DFT (r2SCAN) gives BrCl2Cs2Cu2I (space group Amm2) a volume of the conventional unit cell of 512.6 Å³ and a number of atoms in the cell of 16.
DFT-PBE predicts that the scandium titanium nitride ScTi3N4 (space group Pm-3m) has a volume of the conventional unit cell of 80.16 Å³, a number of formula units Z of 1 and a volume per atom of 10.02 Å³.
EAM (force field) gives intermetallic Ta2WMo6 (space group C2/m) a volume of the conventional unit cell of 289.9 Å³ and a number of atoms in the cell of 18.
r²SCAN+rVV10 predicts that BaH2Se2 (space group P-1) has a volume of the conventional unit cell (Z = 2) of 255.4 Å³.
DFT (r2SCAN) predicts that the strontium silicide SrSi2 (space group P6/mmm) has a volume of the conventional unit cell of 68.28 Å³, a number of formula units Z of 1 and a volume per atom of 22.76 Å³.
DFT (r2SCAN) gives the beryllium mercury sulfide BeHgS2 (space group I-42d) a volume of the conventional unit cell of 307.4 Å³ and a number of formula units Z of 4.
EAM (force field) gives CoPd2Ni3 (space group Amm2) a volume of the conventional unit cell (Z = 2) of 149.1 Å³.
HSEsol gives Al32Si16Te15Se (space group P-4) a volume of the conventional unit cell of 1645 Å³ and a number of atoms in the cell of 64.
SOGGA11 predicts that intermetallic CaHfCu4Al2 (space group P-6m2) has a volume of the conventional unit cell of 145.0 Å³ and a number of atoms in the cell of 8.
DFT (r2SCAN) gives the nickel ruthenium silicide Ni2RuSi6 (space group P-3m1) a volume of the conventional unit cell of 122.1 Å³ and a number of atoms in the cell of 9.
DFT (r2SCAN) gives double perovskite Ca2O6OsSc a volume of the conventional unit cell of 238.4 Å³, a number of formula units Z of 2 and a volume per atom of 11.92 Å³.
DFT-PBEsol gives the nickel tin antimonide Ni4Sn3Sb (space group Cm) a volume of the conventional unit cell of 267.6 Å³ and a number of atoms in the cell of 16.
PET-MAD-S 1.6+D3(BJ) (machine-learned potential) predicts that HfZrGeSiO8 (space group I-4) has a volume of the conventional unit cell (24 atoms) of 240.3 Å³.
DFT-PBE gives AsGaInP (space group P-4m2) a volume of the conventional unit cell of 200.1 Å³ and a number of atoms in the cell of 8.
DFT (r2SCAN) predicts that the magnesium cadmium boride Mg3CdB8 (space group P6/mmm) has a volume of the conventional unit cell of 119.1 Å³ and a number of formula units Z of 1.
DFT (r2SCAN) gives PbBe2TiO5 (space group R3m) a volume of the conventional unit cell (hexagonal axes, 54 atoms) of 569.2 Å³ and a volume per atom of 10.54 Å³.
DFT (r2SCAN) predicts that γ-CaO4S (space group P6_222) has a volume of the conventional unit cell of 265.5 Å³ and a number of atoms in the cell of 18.
GAM predicts that intermetallic BaZnNiGa (space group R3m) has a volume of the conventional unit cell (hexagonal axes, Z = 3) of 298.3 Å³.
DFT (r2SCAN) predicts that intermetallic BaSr2CaCu (space group P4/mmm) has a volume of the conventional unit cell (5 atoms) of 235.7 Å³ and a volume per atom of 47.13 Å³.
hybrid DFT (HSE06) gives O8PSr3V (space group R3m) a volume of the conventional unit cell (hexagonal axes) of 527.0 Å³, a number of atoms in the cell of 39 and a volume per atom of 13.51 Å³.
r²SCAN+D3(BJ)-ATM+SOC predicts that intermetallic Ta2W5 (space group R-3m) has a volume of the conventional unit cell (hexagonal axes) of 342.2 Å³ and a number of atoms in the cell of 21.
rVV10 gives C11H20N2S3 (space group P1) a volume of the conventional unit cell of 350.3 Å³ and a number of formula units Z of 1.
DFT (r2SCAN) predicts that BMoO3 (space group R-3c) has a volume of the conventional unit cell (hexagonal axes) of 300.6 Å³, a number of atoms in the cell of 30 and a volume per atom of 10.02 Å³.
PET-OMat-S (machine-learned potential) predicts that the barium strontium germanide BaSr7Ge16 (space group Pm) has a volume of the conventional unit cell of 669.9 Å³, a number of formula units Z of 1 and a volume per atom of 27.91 Å³.
DFT-PBEsol predicts that intermetallic SrAgIn (space group C2/m) has a volume of the conventional unit cell (12 atoms) of 318.6 Å³ and a volume per atom of 26.55 Å³.
DFT (r2SCAN) gives the magnesium niobium oxide MgNb2O4 (space group Cc) a volume of the conventional unit cell of 314.4 Å³, a number of atoms in the cell of 28 and a volume per atom of 11.23 Å³.
DFT-PBEsol gives CHf2Se (space group R3m) a volume of the conventional unit cell (hexagonal axes) of 184.9 Å³ and a number of formula units Z of 3.
SevenNet-l3i5 (machine-learned potential) gives Nb4CoPt3Ge4 (space group Pm) a volume of the conventional unit cell (12 atoms) of 190.4 Å³.
CHGNet 0.3.0 (machine-learned potential) gives ErAs (space group Fm-3m) (remark: not the ground state) a volume of the conventional unit cell of 192.4 Å³ and a number of formula units Z of 4.
PET-OMat-S (machine-learned potential) predicts that Al4AsSb3 (space group I-42m) has a volume of the conventional unit cell of 454.7 Å³, a number of atoms in the cell of 16 and a volume per atom of 28.42 Å³.
PET-OMat-S (machine-learned potential) gives Y2Sc4AlN7 (space group Imm2) a volume of the conventional unit cell (28 atoms) of 339.7 Å³.
DFT (r2SCAN) gives B5H9 (space group I4mm) a volume of the conventional unit cell (Z = 2) of 281.4 Å³.